rhombohedral Sc4Pd2Zn in No. 166
functional: r2SCAN
Sc 3d electron count per atom (filled states): 1.8
E_F-referenced center of mass of the occupied Sc 3d partial DOS: -1.83 eV
Pd 4d electron count per atom (filled states): 9.2
E_F-referenced center of mass of the occupied Pd 4d partial DOS: -3.87 eV
Zn 3d electron count per atom (filled states): 9.9
E_F-referenced center of mass of the occupied Zn 3d partial DOS: -7.34 eV